Na₃Sr₃Sb₂Bi [P6̄2m]
functional: PBEsol
volume of the conventional unit cell: 283.2 Å³
number of formula units Z: 1